Mg3Cu2Zn (P4/mmm) | r²SCAN | Im ε_inter at ħω = 3 eV: 3.7 | Im ε_inter at ħω = 5 eV: 2.7
Cu4Zn5Si (No. 12) | r²SCAN | Im ε_inter at ħω = 0.5 eV: 96 | Im ε_inter at ħω = 0.75 eV: 76 | Im ε_inter at ħω = 1 eV: 47 | Im ε_inter at ħω = 1.25 eV: 31 | Im ε_inter at ħω = 1.5 eV: 24 | Im ε_inter at ħω = 2 eV: 18
TaW (No. 65) | r²SCAN | Im ε_inter at ħω = 0.5 eV: 38 | Im ε_inter at ħω = 0.75 eV: 20 | Im ε_inter at ħω = 1 eV: 16 | Im ε_inter at ħω = 1.25 eV: 16 | Im ε_inter at ħω = 1.5 eV: 20 | Im ε_inter at ħω = 2 eV: 22
La3Rh2Au2Ge4 (No. 71) | r²SCAN | Im ε_inter at ħω = 3 eV: 11 | Im ε_inter at ħω = 5 eV: 9.2
LaIr3Pd2 (No. 191) | r²SCAN | Im ε_inter at ħω = 0.5 eV: 82 | Im ε_inter at ħω = 0.75 eV: 64 | Im ε_inter at ħω = 1 eV: 44 | Im ε_inter at ħω = 1.25 eV: 45 | Im ε_inter at ħω = 1.5 eV: 41 | Im ε_inter at ħω = 2 eV: 26
Mg2Cu3In3 (No. 193) | r²SCAN | Im ε_inter at ħω = 3 eV: 6.9 | Im ε_inter at ħω = 5 eV: 3.0
VCoNi (No. 63) | r²SCAN | Im ε_inter at ħω = 3 eV: 26 | Im ε_inter at ħω = 5 eV: 8.3
Li2AuSn (No. 216) | r²SCAN | Im ε_inter at ħω = 0.5 eV: 19 | Im ε_inter at ħω = 0.75 eV: 20 | Im ε_inter at ħω = 1 eV: 8.8 | Im ε_inter at ħω = 1.25 eV: 4.0 | Im ε_inter at ħω = 1.5 eV: 2.4 | Im ε_inter at ħω = 2 eV: 1.2
ScPtAl4Ge2 (No. 166) | r²SCAN | Im ε_inter at ħω = 0.5 eV: 13 | Im ε_inter at ħω = 0.75 eV: 19 | Im ε_inter at ħω = 1 eV: 18 | Im ε_inter at ħω = 1.25 eV: 16 | Im ε_inter at ħω = 1.5 eV: 19 | Im ε_inter at ħω = 2 eV: 26
Ti4O3N (Pm-3m) | r²SCAN | Im ε_inter at ħω = 3 eV: 2.3 | Im ε_inter at ħω = 5 eV: 1.0
Ta2NbMn (P4/mmm) | r²SCAN | Im ε_inter at ħω = 0.5 eV: 42 | Im ε_inter at ħω = 0.75 eV: 33 | Im ε_inter at ħω = 1 eV: 28 | Im ε_inter at ħω = 1.25 eV: 34 | Im ε_inter at ħω = 1.5 eV: 32 | Im ε_inter at ħω = 2 eV: 23
Sr2Ni4AlGe3 (P-4m2) | r²SCAN | Im ε_inter at ħω = 0.5 eV: 88 | Im ε_inter at ħω = 0.75 eV: 42 | Im ε_inter at ħω = 1 eV: 26 | Im ε_inter at ħω = 1.25 eV: 21 | Im ε_inter at ħω = 1.5 eV: 14 | Im ε_inter at ħω = 2 eV: 12
CaMgPtGa2 (No. 44) | r²SCAN | Im ε_inter at ħω = 0.5 eV: 62 | Im ε_inter at ħω = 0.75 eV: 30 | Im ε_inter at ħω = 1 eV: 19 | Im ε_inter at ħω = 1.25 eV: 20 | Im ε_inter at ħω = 1.5 eV: 21 | Im ε_inter at ħω = 2 eV: 15
CaLaPdSi3 (No. 69) | r²SCAN | Im ε_inter at ħω = 3 eV: 14 | Im ε_inter at ħω = 5 eV: 8.1
La4AgGa12 (Im-3m) | r²SCAN | Im ε_inter at ħω = 0.5 eV: 103 | Im ε_inter at ħω = 0.75 eV: 73 | Im ε_inter at ħω = 1 eV: 51 | Im ε_inter at ħω = 1.25 eV: 40 | Im ε_inter at ħω = 1.5 eV: 37 | Im ε_inter at ħω = 2 eV: 30
Y3ScMg4 (No. 123) | r²SCAN | Im ε_inter at ħω = 3 eV: 8.8 | Im ε_inter at ħω = 5 eV: 6.0
MgNi4Sb (F-43m) | r²SCAN | Im ε_inter at ħω = 3 eV: 12 | Im ε_inter at ħω = 5 eV: 9.2
tetragonal Cr5Si3 | r²SCAN | Im ε_inter at ħω = 0.5 eV: 37 | Im ε_inter at ħω = 0.75 eV: 39 | Im ε_inter at ħω = 1 eV: 38 | Im ε_inter at ħω = 1.25 eV: 33 | Im ε_inter at ħω = 1.5 eV: 32 | Im ε_inter at ħω = 2 eV: 24
Au3Bi5Sb (No. 157) | r2SCAN+rVV10 | Im ε_inter at ħω = 3 eV: 5.8 | Im ε_inter at ħω = 5 eV: 3.3
Y4Sb3Se (No. 65) | r2SCAN+rVV10 | Im ε_inter at ħω = 0.5 eV: 1.7 | Im ε_inter at ħω = 0.75 eV: 0.63 | Im ε_inter at ħω = 1 eV: 1.5 | Im ε_inter at ħω = 1.25 eV: 4.1 | Im ε_inter at ħω = 1.5 eV: 5.8 | Im ε_inter at ħω = 2 eV: 8.3
MgMnB4 (P6/mmm) | r²SCAN | Im ε_inter at ħω = 0.5 eV: 30 | Im ε_inter at ħω = 0.75 eV: 21 | Im ε_inter at ħω = 1 eV: 13 | Im ε_inter at ħω = 1.25 eV: 15 | Im ε_inter at ħω = 1.5 eV: 14 | Im ε_inter at ħω = 2 eV: 9.0
LaY3Te4 (No. 65) | r2SCAN+rVV10 | Im ε_inter at ħω = 3 eV: 1.5 | Im ε_inter at ħω = 5 eV: 9.4
MnIr7 (No. 225) | r²SCAN | Im ε_inter at ħω = 3 eV: 20 | Im ε_inter at ħω = 5 eV: 7.5
Ir2ZnSn (No. 139) | r²SCAN | Im ε_inter at ħω = 3 eV: 11 | Im ε_inter at ħω = 5 eV: 7.7